First-principles data

At the r²SCAN level, O₃RhZn in R3̄ (remark: the magnetic order is undecided) shows a largest atomic moment of 0.49 μB, a magnetisation of 0.22 T, a size of the spin polarisation at Fermi level of 99 % and a lead of parallel spins over the best other order of 5 meV per magnetic atom.
According to r²SCAN, Li₈Mn₄O₁₁ in P1 has a largest atomic moment of 2.99 μB, a magnetisation of 0.00 T and a lead of parallel spins over the best other order of -95 meV per magnetic atom.
At the r²SCAN level, RuAs in Pnma shows a largest atomic moment of 0.32 μB, a magnetisation of 0.00 T, a size of the spin polarisation at Fermi level of 0.00 % and a lead of parallel spins over the best other order of -13 meV per magnetic atom.
At the r²SCAN+rVV10 level, GaMo₄Se₄Te₄ in F4̄3m (remark: the magnetic order is undecided) shows a largest atomic moment of 0.20 μB and a magnetisation of 0.04 T.
At the r²SCAN+rVV10 level, Be₄S₅V in P3m1 shows a largest atomic moment of 2.16 μB, a magnetisation of 0.00 T and a lead of parallel spins over the best other order of -78 meV per magnetic atom.
At the HSE level, UB4O8 in C2/c (remark: the magnetic order is undecided) shows a largest atomic moment of 1.72 μB, a magnetisation of 0.00 T and a lead of parallel spins over the best other order of -1 meV per magnetic atom.
At the r²SCAN+rVV10 level, F₄N₂NiO₂ in P2₁/c shows a largest atomic moment of 1.67 μB, a magnetisation of 0.00 T and a lead of parallel spins over the best other order of -72 meV per magnetic atom.
At the r²SCAN level, Au₃GdO₆ in C2/c (remark: the magnetic order is undecided) shows a largest atomic moment of 6.88 μB, a magnetisation of 0.00 T and a lead of parallel spins over the best other order of 0.0 meV per magnetic atom.
At the r²SCAN+U level, Fe₁₃Mn₁₇O₄₀ in P1̄ shows a largest atomic moment of 3.97 μB, a magnetisation of 0.19 T and a lead of parallel spins over the best other order of -125 meV per magnetic atom.
At the r²SCAN level, GeY₃ in Pnma (remark: the magnetic order is undecided) shows a largest atomic moment of 0.16 μB, a magnetisation of 0.11 T, a size of the spin polarisation at Fermi level of 22 % and a lead of parallel spins over the best other order of 0.6 meV per magnetic atom.
According to r²SCAN, AsMnTl in P4/nmm has a largest atomic moment of 3.89 μB, a magnetisation of 0.00 T, a size of the spin polarisation at Fermi level of 0.00 % and a lead of parallel spins over the best other order of -358.9 meV per magnetic atom.
According to r²SCAN+rVV10, Cl₄MgY in P3̄m1 (remark: the magnetic order is undecided) has a largest atomic moment of 0.33 μB and a magnetisation of 0.00 T.
At the r²SCAN+U level, CuPtO2 in Pmmm (remark: the magnetic order is undecided) shows a largest atomic moment of 0.44 μB, a magnetisation of 0.00 T, a size of the spin polarisation at Fermi level of 0.00 % and a lead of parallel spins over the best other order of -2 meV per magnetic atom.
At the r²SCAN level, La₃Tl₂ in P4₂/mnm (remark: the magnetic order is undecided) shows a largest atomic moment of 0.45 μB, a magnetisation of 0.14 T and a size of the spin polarisation at Fermi level of 46 %.
According to r²SCAN, WFe3Pd4 in I4/mmm has a largest atomic moment of 3.32 μB, a magnetisation of 0.82 T, a size of the spin polarisation at Fermi level of 47 % and a lead of parallel spins over the best other order of 15 meV per magnetic atom.
According to r²SCAN+U, Fe₁₅O₁₆ in P1 has a largest atomic moment of 3.94 μB, a magnetisation of 0.14 T and a lead of parallel spins over the best other order of -58 meV per magnetic atom.
According to r²SCAN+U, HfNi₃O₅ in Pc has a largest atomic moment of 1.67 μB, a magnetisation of 0.00 T and a lead of parallel spins over the best other order of -92 meV per magnetic atom.
At the r²SCAN+U level, CaCr₃O₁₄P₄ in P2₁/c shows a largest atomic moment of 3.20 μB, a magnetisation of 0.00 T and a lead of parallel spins over the best other order of -26 meV per magnetic atom.
At the r²SCAN+U level, MnNaO₄V in Pnma shows a largest atomic moment of 4.13 μB, a magnetisation of 0.00 T and a lead of parallel spins over the best other order of -5 meV per magnetic atom.
At the r²SCAN level, CP₂Sr₂Y₂ in P4/nmm (remark: the magnetic order is undecided) shows a largest atomic moment of 0.03 μB and a size of the spin polarisation at Fermi level of 32 %.
At the r²SCAN+U level, lanthanum chromate(V) in I4₁/a shows a largest atomic moment of 0.79 μB, a magnetisation of 0.15 T and a lead of parallel spins over the best other order of 1 meV per magnetic atom.
At the r²SCAN level, MnN₃Nb₂ in P6₃22 shows a largest atomic moment of 3.91 μB, a magnetisation of 0.00 T, a size of the spin polarisation at Fermi level of 43 % and a lead of parallel spins over the best other order of -103 meV per magnetic atom.
At the r²SCAN level, AgCoGe₂Sn in P3₁21 (remark: the magnetic order is undecided) shows a largest atomic moment of 0.13 μB, a magnetisation of 0.02 T, a size of the spin polarisation at Fermi level of 4 % and a lead of parallel spins over the best other order of 0.0 meV per magnetic atom.
According to r²SCAN, Gd₃NOSe₂ in C2/m (remark: the magnetic order is undecided) has a largest atomic moment of 6.86 μB, a magnetisation of 0.00 T and a lead of parallel spins over the best other order of -6 meV per magnetic atom.
At the r²SCAN+rVV10 level, CN₂Y₄ in P4₁22 shows a largest atomic moment of 0.02 μB, a magnetisation of 0.02 T and a size of the spin polarisation at Fermi level of 41 %.
According to r²SCAN+U+rVV10, MnHPO₃·H₂O in Cc has a largest atomic moment of 4.23 μB, a magnetisation of 0.00 T and a lead of parallel spins over the best other order of -7 meV per magnetic atom.
According to r²SCAN, Ba2SrCaU4Pt8 in Cmm2 has a largest atomic moment of 2.21 μB, a magnetisation of 0.00 T, a size of the spin polarisation at Fermi level of 0.00 % and a lead of parallel spins over the best other order of -16 meV per magnetic atom.
At the r²SCAN+U level, copper tetraborate in Cmcm shows a largest atomic moment of 0.75 μB, a magnetisation of 0.00 T and a lead of parallel spins over the best other order of -7 meV per magnetic atom.
At the r²SCAN level, F₆FeO₆Ta₃ in P1̄ shows a largest atomic moment of 4.06 μB, a magnetisation of 0.00 T and a lead of parallel spins over the best other order of -1 meV per magnetic atom.
At the r²SCAN+U+rVV10 level, Bi₂HfNiO₆ in P2₁/c shows a largest atomic moment of 1.63 μB, a magnetisation of 0.00 T and a lead of parallel spins over the best other order of -63 meV per magnetic atom.
At the r²SCAN+U level, YMnO2(BO3) in Pmmn shows a largest atomic moment of 2.47 μB, a magnetisation of 0.00 T and a lead of parallel spins over the best other order of -60 meV per magnetic atom.
At the r²SCAN level, Tl5Y3S12 in C2/m shows a largest atomic moment of 0.17 μB, a magnetisation of 0.00 T and a lead of parallel spins over the best other order of -17 meV per magnetic atom.